Calculated properties

At the DFT-r2SCAN level, YSc4Pd5 (P4/mmm) shows a principal EFG component Vzz at the Y site of -5.88 ×10²¹ V/m² and a η of the EFG at Y of 0.00.
At the DFT-r2SCAN level, Sc5Pd4Zn (P4/mmm) shows an average Bader charge of Sc of 1.57 e, an average Bader charge of Pd of -1.64 e and an average Bader charge of Zn of -1.31 e.
According to DFT-r2SCAN, the Al_Hf–Zr_Hf complex in monoclinic HfO2 (P21/c) has a complex binding energy ((Al_Hf–Zr_Hf)⁰ from Al_Hf⁰ + Zr_Hf⁰, positive means attraction) of 0.02 eV and a complex binding energy ((Al_Hf–Zr_Hf)⁻¹ from Al_Hf⁻¹ + Zr_Hf⁰, positive means attraction) of 0.05 eV.
At the DFT-r2SCAN level, Ag6ReBr12 (R-3) shows a mean Re spin magnetic moment including the spin polarization it induces of 1.12 μ_B.
At the DFT-r2SCAN level, Y5PtIn2 (Pbam) shows a L* of 77, an a* (CIELAB colour) of 2, a b* (CIELAB color) of 10 and a C* (CIELAB color) of 10.
According to DFT-r2SCAN, Ca2LaNi4Ga2 (C2/m) has a principal EFG component Vzz at the Ca site of -2.02 ×10²¹ V/m², a η of the EFG at Ca of 0.83, an abs(CQ) for Ca of 2.00 MHz, a frequency of the uppermost Ca NQR line of 0.396 MHz, a principal EFG component Vzz at the La site of -13.8 ×10²¹ V/m² and a η of the EFG at La of 0.26.
At the r²SCAN+rVV10 level, P63/mmc Ta2AlC(0001) on R-3m CaCN2(01-12), fit 2 shows a closest atomic contact across the interface of 2.08 Å and an interfacial dipole shift of 2.04 eV.
According to DFT-r2SCAN, a self-trapped electron in CaAs2O6 (P-31m) has a self-trapping energy EST of 0.44 eV, an energy level below the conduction band minimum of 2.17 eV, an energy cost of the lattice distortion of 1.73 eV and a hopping barrier of 0.44 eV.